- Ca2ScTaO6 (P4/mmm): DFT-LDA volume 12.5 Å³/atom
- LuCuSe2 (C2/m): PET-OMAD-S (machine-learned potential) volume 21.3 Å³/atom
- Ba2LuPO6 (Fm-3m): HISS+SOC volume 12.4 Å³/atom
- Sr3O2 (P4/mmm): r2SCAN meta-GGA volume 25.7 Å³/atom